First-principles data

LDA gives F2 I2 Ru1 (Cmmm) a total magnetic moment of 0.00 μB per formula unit.
r²SCAN gives Bi1 Cs3 F6 (Fm-3m) a total magnetic moment of 0.00 μB per formula unit.
r²SCAN+U predicts that Cu1 O4 Rh1 Zn1 (Imma) has a total magnetic moment of 0.00 μB per formula unit.
r²SCAN predicts that Al12 Ta1 V3 (P42/mnm) has a total magnetic moment of 0.00 μB per formula unit.